Calculated properties

We ran GGA-PBEsol on tetragonal Hf3O8V (space group P-4m2, tetragonal) (remark: another spin order may be lower) and found that its magnetic moment is 1.00 μB per formula unit. When tetragonal Fe2TaZr (space group P4/mmm, tetragonal) is calculated with r²SCAN, the magnetic moment is 0.00 μB per formula unit. When tetragonal BCLaNi (space group P4/nmm, tetragonal) is calculated with r²SCAN, the magnetic moment is 0.00 μB per formula unit. When tetragonal HgO2Rb2 (space group I4/mmm, tetragonal) is calculated with r²SCAN, the magnetic moment is 0.00 μB per formula unit. We ran r²SCAN on triclinic Co2Ni4U3 (space group P-1, triclinic) (remark: the magnetic order is undecided) and found that its magnetic moment is 4.66 μB per formula unit. We ran r²SCAN on KTeO2F (space group Cm) and found that its magnetic moment is 0.00 μB per formula unit. When tetragonal Ba4CaO15V5 (space group P4/m, tetragonal) is calculated with r²SCAN (remark: another spin order may be lower), the magnetic moment is 5.0 μB per formula unit. We ran r²SCAN on orthorhombic AgCrNi2 (space group F222, orthorhombic) and found that its magnetic moment is 0.00 μB per formula unit. When orthorhombic BeO3Sn (space group Cmcm, orthorhombic) is calculated with r²SCAN, the magnetic moment is 0.00 μB per formula unit. We ran BLYP on TaRuFeZn (space group Imm2) (remark: another spin order may be lower) and found that its magnetic moment is 0.68 μB per formula unit. When hexagonal BaMn2O12Sr3Ti2 (space group P63/mmc, hexagonal) is calculated with r²SCAN, the magnetic moment is 0.00 μB per formula unit. We ran r²SCAN on Sc2V5Co6Sn2Sb5 (space group I-4m2) (remark: the magnetic order is undecided) and found that its magnetic moment is 1.79 μB per formula unit. When trigonal Hf5O12Rb4 (space group P-3m1, trigonal) is calculated with HSEsol, the magnetic moment is 0.00 μB per formula unit. When orthorhombic NPTi2 (space group Pbam, orthorhombic) is calculated with r2SCAN+rVV10, the magnetic moment is 0.00 μB per formula unit. When Au2BiI (space group P3m1) is calculated with r²SCAN, the magnetic moment is 0.00 μB per formula unit. We ran r²SCAN on monoclinic CaCrNbO5 (space group C2/c, monoclinic) and found that its magnetic moment is 0.00 μB per formula unit. We ran LDA on tetragonal Ga2Ir4MgV (space group P4/mmm, tetragonal) (remark: another spin order may be lower) and found that its magnetic moment is 0.96 μB per formula unit. When triclinic Mo6S8Yb (space group P-1, triclinic) is calculated with r²SCAN, the magnetic moment is 0.00 μB per formula unit. We ran r2SCAN+rVV10 on tetragonal Hf2O6Te (space group I4/mmm, tetragonal) and found that its magnetic moment is 0.00 μB per formula unit. When tetragonal AgAuCo4Y6 (space group I4/mmm, tetragonal) is calculated with HSEsol (remark: another spin order may be lower), the magnetic moment is 3.22 μB per formula unit. When hexagonal Cu3N3Nb2S (space group P63/mmc, hexagonal) is calculated with r2SCAN+rVV10, the magnetic moment is 0.00 μB per formula unit. We ran vdW-DF2 on tetragonal CoNi12Sn3 (space group P4/mmm, tetragonal) (remark: another spin order may be lower) and found that its magnetic moment is 4.30 μB per formula unit. When cubic Br6Cs2Pb (space group Fm-3m, cubic) is calculated with GGA-PBE, the magnetic moment is 0.00 μB per formula unit. When cubic LaNi4Y (space group F-43m, cubic) is calculated with GGA-PBEsol, the magnetic moment is 0.00 μB per formula unit.